Within r2SCAN, Ag3GeS4 (space group I-42m) is found to have a silver 4d occupation number per atom of 9.7, a barycentre of the filled part of the Ag 4d band referenced to the Fermi energy of -3.35 eV, a germanium 4s occupation number per atom of 1.2, a barycentre of the filled part of the Ge 4s band referenced to the Fermi energy of -10.39 eV, a germanium 4p occupation number per atom of 2.2 and a sulfur 3p occupation number per atom of 4.7.
Within r2SCAN, Ca2NiPt3Ga4 (space group P-4m2) is found to have a gallium 4p occupation number per atom of 2.4 and a barycentre of the filled part of the Ga 4p band referenced to the Fermi energy of -3.45 eV.